Computed values

We ran r2SCAN+D3 on PtCu3 [Pm-3m] and found that its unit cell volume is 49.00 Å³ and its number of formula units Z is 1.
We ran vdW-DF3-opt1 on Sc2Rh4CdAl [P4/mmm, #123] and found that its cell volume (8 atoms) is 123.0 Å³.
We ran PBEsol on WMo3N4 [P-6m2, #187] and found that its conventional cell volume is 78.82 Å³, its number of formula units Z is 1 and its volume per atom is 9.853 Å³.
We ran PBE+U on TbGdOs2Sn4 [Immm, #71] and found that its volume of the conventional unit cell (Z = 4) is 757.8 Å³.